Simulation summary

La2NiPtZn (No. 8) by PET-OMat-S (machine-learned potential) → unit cell volume 219.4 Å³, number of atoms in the cell 10
Ge3Si3N8 (No. 6) by PET-MAD-S 1.6 (machine-learned potential) → cell volume 158.3 Å³, number of formula units Z 1
Eu2CuZnSn2 (No. 156) by r²SCAN → cell volume 149.0 Å³, number of formula units Z 1
Ba2TiZrO6 (No. 123) by rigid-ion Morse (force field) → unit cell volume 137.7 Å³, number of formula units Z 1